Calculated properties

| Crystal | Symmetry | Case | Theory | Remark | Result |
|---|---|---|---|---|---|
| FeSi-type PdAl | - | Pd 3d5/2 XPS peak | hybrid DFT (HSE06) | - | binding energy relative to the Fermi level 334.68 eV |
| Al1 N1 Y3 | Pm-3m | - | PET-OMAD-S (machine-learned potential) | - | GH 68.52 GPa; Hill-averaged Young's modulus 163.3 GPa; single-crystal elastic constant C11 178.6 GPa; single-crystal elastic constant C12 43.16 GPa; single-crystal elastic constant C44 69.06 GPa; Poisson's ratio (Voigt–Reuss–Hill average) 0.192 |
| Cl2 F2 In2 Zn1 | C2/m | - | r2SCAN+rVV10 | - | In quadrupolar coupling magnitude 107 MHz; highest nuclear quadrupole resonance frequency of indium 17.8 MHz; electric field gradient Vzz at Cl -4.16 ×10²¹ V/m²; (Vxx − Vyy)/Vzz at the Cl site 0.44; Cl quadrupolar coupling magnitude 8.21 MHz; highest nuclear quadrupole resonance frequency of chlorine 4.24 MHz |
| LuAgS2 | I41md | - | SCAN | - | harmonic mean of the directional hole effective masses 0.574 m_0 |
| marcasite-type RuTe2 | Pnnm | - | DFT (r2SCAN) | - | hole effective mass along the a axis 0.34 m_0; hole eff. mass (c direction) 0.41 m_0; hole effective mass along the b axis 0.81 m_0 |
| Al2 Au1 Ba1 Ge1 | I4mm | - | DFT (r2SCAN) | - | formation enthalpy -0.61 eV/atom |
| Ba2 Na2 O2 S4 U1 | P-1 | - | DFT (r2SCAN) | - | C24 10.3 GPa; C25 3.7 GPa; C26 -6.2 GPa; C34 -0.9 GPa; C35 -7.4 GPa; C36 -7.7 GPa |
| ordered PbGe0.25Sn0.75 | Amm2 | - | DFT (r2SCAN) | - | mean atomic volume 36.9 Å³/atom |
| ordered Sc0.8In0.2N | Immm | - | PET-OMAD-S (machine-learned potential) | - | incompressibility 197 GPa |
| C5H6N2S | C2/c | - | r2SCAN + spin-orbit coupling | - | SOC-induced valence-band spin splitting 0.00 meV; valence-band spin-splitting coefficient α 0.00 eV Å; SOC-induced conduction-band spin splitting 0.00 meV; k-linear conduction-band spin-splitting coefficient 0.00 eV Å |
| F2 La2 O1 Se1 | R-3m | - | DFT (r2SCAN) | - | calculated energy gap 3.07 eV |
| Eu1 O6 Sr1 Ti1 Zr1 | F-43m | - | hybrid DFT (HSE06) | - | calculated energy gap 1.49 eV |
| In1 Mg3 Zn1 | C2/m | - | DFT (r2SCAN) | - | average QTAIM charge of Mg 1.36 e; average QTAIM charge of Zn -2.33 e; average QTAIM charge of In -1.74 e |
| Co2Ni3Ag | P4/mmm | - | DFT (r2SCAN) | - | formation enthalpy 0.12 eV/atom |
| Ga1 La1 Mg1 | P-62m | conduction electrons | r2SCAN + spin-orbit coupling | The undoped crystal's own electrons and holes change the coefficient by 10 μV/K or more up to 10²¹ per cm³ at 300 K, up to 10²¹ at 600 K and up to 10²¹ at 900 K, and the second set's often at heavier doping and lower temperature too. Those values hang on the overlap, and on giving electrons and holes the same relaxation time. r2SCAN can close a real gap. HSE06 gives these bands no gap | Seebeck coefficient at 300 K and a carrier concentration of 1e+18 cm⁻³ -25 uV/K; Seebeck coefficient at 300 K and a carrier concentration of 1e+19 cm⁻³ -26 uV/K; Seebeck coefficient at 300 K and a carrier concentration of 1e+20 cm⁻³ -34 uV/K; Seebeck coefficient at 300 K and a carrier concentration of 1e+21 cm⁻³ -45 uV/K |
| Al1 S5 Sc1 Sr2 | Cmc21 | - | DFT (r2SCAN) | - | band center of the strongest IR absorption 234 cm^-1; intensity of the strongest IR band 662 km/mol; ΣI_IR 4248 km/mol; largest ωLO among the polar modes 522 cm^-1 |
| Pt1 Ti1 Zn1 | P63/mmc | - | DFT (r2SCAN) | - | Zn quadrupolar coupling magnitude 13.0 MHz; highest nuclear quadrupole resonance frequency of zinc 3.91 MHz |
| 1T-platinum(IV) sulfide | P-3m1 | - | r2SCAN + spin-orbit coupling | The undoped crystal's own electrons and holes change the coefficient by 10 μV/K or more up to 10¹⁸ per cm³ at 600 K and up to 10¹⁹ at 900 K, and the second set's often at heavier doping and lower temperature too. Those values, of which some even have their sign reversed, hang on the gap, and on giving electrons and holes the same relaxation time. r2SCAN usually makes a gap too narrow. HSE06 gives these bands a gap of 1.29 eV | S (undoped, τ ∝ 1/DOS, 600 K) -426 uV/K; S (undoped, τ ∝ 1/DOS, 900 K) -189 uV/K |
| K3NaTe2 | Ibam | - | r2SCAN+rVV10 | - | b-axis electron effective mass 0.26 m_0; a-axis electron effective mass 0.27 m_0; me* along c 0.28 m_0 |
| CdTe/ZnCdTe (12.5% Zn) interface on a (110) CdTe substrate | - | - | HSE06 + spin-orbit coupling | - | conduction band offset of Zn0.125Cd0.875Te with respect to CdTe -0.002 eV; valence band offset of CdTe with respect to Zn0.125Cd0.875Te -0.020 eV; calculated band gap Eg of CdTe 1.266 eV; calculated band gap Eg of Zn0.125Cd0.875Te 1.245 eV |
| Cl1 H2 Hg1 N1 | Pmma | +1% uniaxial strain along [010] | DD-r2SCANH | - | calculated Eg^dir 5.102 eV |
| Ca2 Ge3 Rh4 Zn1 | P-4m2 | - | DFT (r2SCAN) | - | calculated energy gap 0.00 eV |
| S6 Tb3 Zr1 | Pnnm | - | DFT (r2SCAN) | - | incompressibility 89 GPa |
| chalcopyrite AgAlTe2 (101)/tetragonal BaCu2O2 (101) junction | - | - | r2SCAN+rVV10 with HSE06 band edges | - | valence band offset of AgAlTe2 with respect to BaCu2O2 -0.265 eV; conduction band offset of AgAlTe2 with respect to BaCu2O2 -0.887 eV |